Calculations on PbFeBa2S6 in P4/mmm, tetragonal with MACE-MPA-0 (machine-learned potential) yield a unit cell volume of 253.1 Å³ and a number of formula units Z of 1.
With PBEsol, we obtain for NbLi2O2F in P63/mmc, hexagonal a cell volume V of 108.1 Å³, a number of formula units Z of 2 and a volume per atom of 9.010 Å³.
Calculations on PdK2F4 in C2/m, monoclinic with r2SCAN yield a unit-cell volume (14 atoms) of 240.2 Å³.
With r2SCAN, we obtain for Al2Ga3N4P in Cm, monoclinic a unit cell volume (Z = 2) of 247.9 Å³ and a volume per atom of 12.39 Å³.
Calculations on olivine FePO4 in Pnma, orthorhombic with r2SCAN+rVV10 yield a unit cell volume (24 atoms) of 269.3 Å³.
With B1WC, we obtain for Zn3MgSe2Te2 in Cmm2, orthorhombic a unit cell volume of 415.2 Å³, a number of formula units Z of 2 and a volume per atom of 25.95 Å³.
Calculations on Al2NP in P-3m1, trigonal with PBEsol yield a conventional cell volume of 46.57 Å³ and a number of atoms in the cell of 4.
With r2SCAN, we obtain for WNbO5 in I4mm, tetragonal a unit-cell volume (14 atoms) of 256.3 Å³.
With PBEsol, we obtain for WGe in P-6m2 a unit cell volume (2 atoms) of 31.26 Å³.
With LDA, we obtain for Ba2ScTaO6 in P4/mmm a unit cell volume of 134.9 Å³ and a number of formula units Z of 1.
Calculations on Ca4N2Se in Fd-3m, cubic with r2SCAN+rVV10 yield a volume of the conventional unit cell (56 atoms) of 1242 Å³ and a volume per atom of 22.17 Å³.
With r2SCAN, we obtain for Ni2MnLa in Cmcm, orthorhombic a volume of the conventional unit cell of 289.0 Å³ and a number of atoms in the cell of 16.
Calculations on Mn2KAsSe in I4mm, tetragonal with r2SCAN+rVV10 yield a cell volume of 235.7 Å³ and a number of formula units Z of 2.
With PET-MAD-S 1.6 (machine-learned potential), we obtain for MgGePBi in R3m, rhombohedral a unit cell volume (hexagonal axes) of 318.2 Å³, a number of formula units Z of 3 and a volume per atom of 26.52 Å³.
With r2SCAN, we obtain for Zr4Ca3As3 in P4/nbm, tetragonal a volume of the conventional unit cell (Z = 4) of 976.4 Å³.
Calculations on HgZn3Se4 in Cm, monoclinic with PBEsol yield a conventional cell volume of 381.8 Å³, a number of atoms in the cell of 16 and a volume per atom of 23.86 Å³.
With r2SCAN+D4, we obtain for PaCBr in P4/nmm a volume of the conventional unit cell (6 atoms) of 126.8 Å³.
Calculations on PtFe7 in Cmmm, orthorhombic with PBEsol yield a unit cell volume of 189.6 Å³ and a number of formula units Z of 2.
Calculations on In3HgZn2P3S3 in Cm, monoclinic with PET-MAD-S 1.6+D3(BJ) (machine-learned potential) yield a unit cell volume of 562.6 Å³ and a number of formula units Z of 2.
Calculations on GaAgRbF6 in C2, monoclinic with PBEsol yield a cell volume V (18 atoms) of 318.5 Å³.
Calculations on SnCu3 in P63/mmc, hexagonal with LDA yield a unit-cell volume (8 atoms) of 108.0 Å³.
Calculations on SnCd5S4Se2 in P-3m1, trigonal with HISS yield a conventional cell volume (12 atoms) of 259.6 Å³ and a volume per atom of 21.63 Å³.
With r2SCAN+SOC, we obtain for Ta2Nb4C3 in P3m1 a cell volume V of 126.1 Å³ and a number of formula units Z of 1.
With LDA, we obtain for rock-salt VO in Fm-3m, cubic a unit cell volume of 69.92 Å³ and a number of atoms in the cell of 8.